LaIr3Ni2 (space group P6/mmm) by PBEsol => lowest optical phonon at the zone centre (negative if imaginary) 63.69 cm⁻¹, resistivity from phonons at 300 K (in the basal plane) 23.27 μΩ cm, resistivity from phonons at 300 K (along c) 25.68 μΩ cm, electron-phonon coupling constant λ 0.460, electrons' mean free path at 300 K 4.277 nm
TaVW2 (space group P2/m) by PBEsol => lowest optical phonon at the zone centre (negative if imaginary) 141.6 cm⁻¹, electron-phonon coupling constant λ 0.386, electrons' mean free path at 300 K 9.207 nm
CoSn2 (space group Fm-3m), (001) plane strained biaxially by +0.5% by r²SCAN => lowest optical phonon at the zone centre (negative if imaginary) 143.4 cm⁻¹
NaLiBe2P2 (space group P-3m1) by PBEsol => lowest optical phonon at the zone centre (negative if imaginary) 115.4 cm⁻¹, mean lattice thermal conductivity at 300 K 7.591 W/(m K), lattice thermal conductivity across the c axis at 300 K 10.46 W/(m K), lattice thermal conductivity along the c axis at 300 K 1.852 W/(m K), mean lattice thermal conductivity at 300 K with a single isotope of each element 7.648 W/(m K)
Sc2RhNi (space group P4/mmm) by HSE06 => lowest optical phonon at the zone centre (negative if imaginary) 131.1 cm⁻¹
C10H10Cl2HgN6O2 (space group P-1), at a pressure of 4.5 GPa by rVV10 => lowest optical phonon at the zone centre (negative if imaginary) 23.96 cm⁻¹
ZrRhPdAu (space group Pmmm), -0.8% [010] uniaxial strain by r²SCAN => lowest optical phonon at the zone centre (negative if imaginary) 112.7 cm⁻¹
MoNi3 (space group P63/mmc) by HSE06 => lowest optical phonon at the zone centre (negative if imaginary) 129.5 cm⁻¹
perovskite GdScO3, -2% [001] uniaxial strain by MACE-MPA-0 (machine-learned potential) => lowest optical phonon at the zone centre (negative if imaginary) 79.65 cm⁻¹
W2Mo3 (space group R-3m) by r²SCAN => lowest optical phonon at the zone centre (negative if imaginary) 162.6 cm⁻¹
HfRuIrAl (space group F-43m) by MACE-MPA-0 (machine-learned potential) => lowest optical phonon at the zone centre (negative if imaginary) 159.0 cm⁻¹
Pb3Ge5Se2Te6 (space group Cm) by PET-OMat-S (machine-learned potential) => lowest optical phonon at the zone centre (negative if imaginary) 20.46 cm⁻¹